Computed values

NaKInGaF6 [F-43m] by DFT (PBEsol) → volume of the unit cell 577.3 Å³, number of formula units Z 4, volume per atom 14.43 Å³
siderite (FeCO3) [R-3c] by DFT (r2SCAN) → volume of the unit cell (hexagonal axes, 30 atoms) 289.8 Å³
K16Bi7InCl40 [No. 8] by HSEsol → volume of the unit cell 3432 Å³, number of atoms in the cell 128
Mg2La3Sn [No. 65] by PET-OMat-S (machine-learned potential) → volume of the unit cell (Z = 2) 370.9 Å³
BeCdSi2P4 [I-4] by DFT (r2SCAN) → volume of the unit cell 302.4 Å³, number of formula units Z 2
ZrSiSb [No. 139] by DFT (r2SCAN) → volume of the unit cell (12 atoms) 244.8 Å³
CaGeF6 [No. 148] by DFT (r2SCAN) → volume of the unit cell (hexagonal axes, 24 atoms) 344.2 Å³
Zn2NBr [No. 156] by r2SCAN+D4 → volume of the unit cell 70.32 Å³, number of atoms in the cell 4, volume per atom 17.58 Å³
CaCo2Si2N [I4/mmm] by DFT (r2SCAN) → volume of the unit cell 161.9 Å³, number of atoms in the cell 12
TeSnO4 [No. 65] by DFT (PBEsol) → volume of the unit cell 160.1 Å³, number of atoms in the cell 12
CdSbO2F [No. 62] by DFT (r2SCAN) → volume of the unit cell 298.2 Å³, number of formula units Z 4
RbNaO [No. 129] by DFT (PBEsol) → volume of the unit cell (6 atoms) 134.0 Å³, volume per atom 22.33 Å³